{"formula": "NaYSe2", "sg": "R-3m, #166", "xc": "r2SCAN meta-GGA", "conventional cell volume (hexagonal axes) [Å³]": 307.3, "number of formula units Z": 3}
{"formula": "CsKPdSi2", "sg": "P-6m2, #187", "xc": "DFT-LDA", "conventional cell volume [Å³]": 188.1, "number of atoms in the cell": 5}
{"formula": "Gd2S3-type yttrium sesquioxide", "xc": "HSE06 hybrid DFT", "unit-cell volume [Å³]": 254.7, "number of atoms in the cell": 20, "volume per atom [Å³]": 12.73}
{"formula": "C2CdN2Se2", "sg": "P2_1/c, #14", "xc": "rVV10", "cell volume [Å³]": 287.1, "number of formula units Z": 2}
{"formula": "Ag4SiTe5", "sg": "I4", "xc": "r2SCAN+rVV10", "volume of the conventional unit cell [Å³]": 490.0, "number of formula units Z": 2}
{"formula": "ZrPd2Sb", "sg": "P6_3/mmc, #194", "xc": "MS-B86bl", "volume of the unit cell [Å³]": 148.2, "number of atoms in the cell": 8}
{"formula": "InGaSSe", "sg": "Pm, #6", "xc": "PBE+D3(BJ)", "unit cell volume [Å³]": 404.7, "number of formula units Z": 4}
{"formula": "tetragonal germanium disulphide", "sg": "I-42d, #122", "xc": "MACE-MPA-0 (machine-learned potential)", "cell volume V [Å³]": 304.1, "number of formula units Z": 4}
{"formula": "TiNbN2", "sg": "P4/mmm, #123", "xc": "DFT (PBEsol)", "unit-cell volume [Å³]": 39.78, "number of formula units Z": 1, "volume per atom [Å³]": 9.945}
{"formula": "Ti5WIn2", "sg": "I4/mmm, #139", "xc": "vdW-DF3-opt1", "cell volume V [Å³]": 276.3, "number of formula units Z": 2}
{"formula": "TmZrGe4", "sg": "Amm2, #38", "xc": "r2SCAN meta-GGA", "unit-cell volume (Z = 2) [Å³]": 231.4, "volume per atom [Å³]": 19.28}
{"formula": "Ti4NH3", "sg": "Pm-3m, #221", "xc": "DFT (PBE)", "unit-cell volume (Z = 1) [Å³]": 74.08}